Computed values

compound & symmetry & functional & result \\
\hline
BeZnSi₂P₄ & I4̄, tetragonal & DFT-r2SCAN & quadrupole coupling size (Zn) 0.365 MHz; highest NQR line (Zn) 0.109 MHz; field gradient Vzz (P) -5.88 ×10²¹ V/m²; field gradient's asymmetry (P) 0.89 \\
Sc₂IrGa₂ & P4/mbm, tetragonal & DFT-r2SCAN & quadrupole coupling size (Ga) 12.0 MHz; highest NQR line (Ga) 6.48 MHz \\
VPd₉Al₂ & P4/mmm, tetragonal & DFT-r2SCAN & quadrupole coupling size (Al) 0.168 MHz; highest NQR line (Al) 0.050 MHz \\
Sc₃CoNi & Pmmn, orthorhombic & DFT-r2SCAN & quadrupole coupling size (Ni) 3.07 MHz; highest NQR line (Ni) 1.55 MHz \\
Sr₃Ga₂HfO₈ & P3̄m1, trigonal & DFT-r2SCAN & quadrupole coupling size (Hf) 720 MHz; highest NQR line (Hf) 154 MHz \\
Mg₂Pd₈In & C2/m, monoclinic & DFT-r2SCAN & quadrupole coupling size (In) 60.8 MHz; highest NQR line (In) 9.33 MHz \\
Ac₂(CN₂)Se₂ & C2/m, monoclinic & DFT-r2SCAN & quadrupole coupling size (N) 0.627 MHz; highest NQR line (N) 0.513 MHz; field gradient Vzz (Se) 0.63 ×10²¹ V/m²; field gradient's asymmetry (Se) 0.03 \\
Sr₂BeZrS₅ & Cmc2₁, orthorhombic & DFT-r2SCAN & quadrupole coupling size (Zr) 33.4 MHz; highest NQR line (Zr) 9.94 MHz \\
CrCoP₂ & P2₁/m, monoclinic & DFT-r2SCAN & quadrupole coupling size (Co) 11.9 MHz; highest NQR line (Co) 2.54 MHz \\
NaGa(NH₂)₄ & P2₁/c, monoclinic & r2SCAN+rVV10 & quadrupole coupling size (Ga) 8.71 MHz; highest NQR line (Ga) 4.49 MHz \\
LaPdBi₂ & P4/nmm, tetragonal & r2SCAN+rVV10 & quadrupole coupling size (Pd) 42.5 MHz; highest NQR line (Pd) 12.8 MHz \\
NiRuAl₂ & P4/mmm, tetragonal & DFT-r2SCAN & quadrupole coupling size (Ru) 8.19 MHz; highest NQR line (Ru) 2.46 MHz; field gradient Vzz (Al) 1.44 ×10²¹ V/m²; field gradient's asymmetry (Al) 0.77; quadrupole coupling size (Al) 5.11 MHz; highest NQR line (Al) 1.40 MHz \\